Calculations on intermetallic ZrCoNiIn [F-43m, No. 216] with r2SCAN yield a reflectance (450 nm) of 41 %, a reflectance (550 nm) of 43 %, a reflectance (633 nm) of 60 % and a reflectance (650 nm) of 61 %.

Calculations on the yttrium zinc phosphide Y6Zn23P [Fm-3m, No. 225] with r2SCAN yield a reflectance (450 nm) of 54 %, a reflectance (550 nm) of 58 %, a reflectance (633 nm) of 59 % and a reflectance (650 nm) of 58 %.

With r2SCAN, we obtain for the zirconium zinc oxide Zr4ZnO2 [Cmcm, No. 63] a reflectance (450 nm) of 51 %, a reflectance (550 nm) of 52 %, a reflectance (633 nm) of 53 % and a reflectance (650 nm) of 53 %.

With r2SCAN, we obtain for the strontium silver zinc germanide SrAgZnGe2 [I-4m2, No. 119] a reflectance (450 nm) of 51 %, a reflectance (550 nm) of 46 %, a reflectance (633 nm) of 44 % and a reflectance (650 nm) of 43 %.

With r2SCAN, we obtain for CaMgAg [Cmcm] a reflectance (450 nm) of 73 %, a reflectance (550 nm) of 75 %, a reflectance (633 nm) of 77 % and a reflectance (650 nm) of 78 %.

With r2SCAN, we obtain for CaLaPd2P2 [P63/mmc] a reflectance (450 nm) of 38 %, a reflectance (550 nm) of 34 %, a reflectance (633 nm) of 38 % and a reflectance (650 nm) of 39 %.

Calculations on intermetallic Ba2MgGa2 [C2/m, No. 12] with r2SCAN yield a reflectance (450 nm) of 51 %, a reflectance (550 nm) of 51 %, a reflectance (633 nm) of 47 % and a reflectance (650 nm) of 47 %.

Calculations on the thulium phosphide TmP [Fm-3m, No. 225] with r2SCAN yield a reflectance (450 nm) of 34 %, a reflectance (550 nm) of 35 %, a reflectance (633 nm) of 37 % and a reflectance (650 nm) of 38 %.

With r2SCAN+rVV10, we obtain for AuTe2I [Pmma, No. 51] a reflectance (450 nm) of 41 %, a reflectance (550 nm) of 49 %, a reflectance (633 nm) of 52 % and a reflectance (650 nm) of 53 %.

Calculations on intermetallic Sc2RhPd [P4/mmm, No. 123] with r2SCAN yield a reflectance (450 nm) of 28 %, a reflectance (550 nm) of 45 %, a reflectance (633 nm) of 51 % and a reflectance (650 nm) of 52 %.

Calculations on intermetallic Nb2RuAl3 [P63/mmc, No. 194] with r2SCAN yield a reflectance (450 nm) of 53 %, a reflectance (550 nm) of 52 %, a reflectance (633 nm) of 55 % and a reflectance (650 nm) of 55 %.

Calculations on Sc2Pt2In3Al [Cm] with r2SCAN yield a reflectance (450 nm) of 49 %, a reflectance (550 nm) of 51 %, a reflectance (633 nm) of 55 % and a reflectance (650 nm) of 55 %.

With r2SCAN+rVV10, we obtain for intermetallic Sr3TlBi2 [Immm, No. 71] a reflectance (450 nm) of 49 %, a reflectance (550 nm) of 47 %, a reflectance (633 nm) of 51 % and a reflectance (650 nm) of 51 %.

With r2SCAN, we obtain for Y2AuSi2 [P4/mbm] a reflectance (450 nm) of 47 %, a reflectance (550 nm) of 50 %, a reflectance (633 nm) of 45 % and a reflectance (650 nm) of 45 %.

With r2SCAN, we obtain for the zirconium niobium germanide Zr2NbGe2 [P4/mbm, No. 127] a reflectance (450 nm) of 45 %, a reflectance (550 nm) of 45 %, a reflectance (633 nm) of 48 % and a reflectance (650 nm) of 49 %.

Calculations on HfZr3 [Pmmn] with r2SCAN yield a reflectance (450 nm) of 60 %, a reflectance (550 nm) of 63 %, a reflectance (633 nm) of 61 % and a reflectance (650 nm) of 61 %.

With r2SCAN, we obtain for intermetallic Ca3Rh2Ga4 [C2/m, No. 12] a reflectance (450 nm) of 51 %, a reflectance (550 nm) of 58 %, a reflectance (633 nm) of 58 % and a reflectance (650 nm) of 58 %.

With r2SCAN, we obtain for intermetallic SrPt2GaSn [P21/m, No. 11] a reflectance (450 nm) of 51 %, a reflectance (550 nm) of 61 %, a reflectance (633 nm) of 66 % and a reflectance (650 nm) of 65 %.

With r2SCAN, we obtain for CsCl-type NpAs [Pm-3m, No. 221] a reflectance (450 nm) of 40 %, a reflectance (550 nm) of 47 %, a reflectance (633 nm) of 43 % and a reflectance (650 nm) of 42 %.

With r2SCAN, we obtain for intermetallic Sr4PdPt [I41/amd, No. 141] a reflectance (450 nm) of 40 %, a reflectance (550 nm) of 73 %, a reflectance (633 nm) of 69 % and a reflectance (650 nm) of 67 %.

With r2SCAN, we obtain for ZrNbB4 [Immm] a reflectance (450 nm) of 43 %, a reflectance (550 nm) of 51 %, a reflectance (633 nm) of 58 % and a reflectance (650 nm) of 59 %.

Calculations on intermetallic Au2In2Bi [Cmc21, No. 36] with r2SCAN yield a reflectance (450 nm) of 75 %, a reflectance (550 nm) of 77 %, a reflectance (633 nm) of 77 % and a reflectance (650 nm) of 78 %.

With r2SCAN, we obtain for intermetallic Ba2Zn3In4Sn [P-4m2, No. 115] a reflectance (450 nm) of 61 %, a reflectance (550 nm) of 58 %, a reflectance (633 nm) of 58 % and a reflectance (650 nm) of 57 %.

Calculations on Y3RhPt2InSn2 [Amm2, No. 38] with r2SCAN yield a reflectance (450 nm) of 48 %, a reflectance (550 nm) of 49 %, a reflectance (633 nm) of 46 % and a reflectance (650 nm) of 46 %.